Simulation summary

- ScGa3N3As (P3m1): SevenNet-l3i5 (machine-learned potential) bulk modulus 102 GPa
- CeV2O5 (No. 63): r²SCAN+U formation energy -2.93 eV/atom
- MnSiO3 (No. 15), neutral vacancy on the oxygen sublattice (V_{O}), O-rich: r²SCAN+U formation energy 5.80 eV
- Zn2SnGeN4 (I-4), at 300 K: r²SCAN lattice thermal conductivity within one 100 nm grain (a) 15 W/(m K), lattice thermal conductivity within one 100 nm grain (b) 15 W/(m K), lattice thermal conductivity within one 100 nm grain (c) 14 W/(m K)